MACE-MPA-0 (machine-learned potential) predicts that InNaO in P4/mmm has a unit-cell volume (Z = 1) of 50.21 Å³ and a volume per atom of 16.74 Å³. DFT-r2SCAN predicts that half-Heusler PdScSb has a unit-cell volume of 255.2 Å³ and a number of atoms in the cell of 12. DFT-PBE gives Ta in Im-3m a cell volume V (2 atoms) of 36.66 Å³ and a volume per atom of 18.33 Å³. r²SCAN+rVV10 predicts that ThRb2O3 in Immm has a unit cell volume of 235.6 Å³ and a number of formula units Z of 2.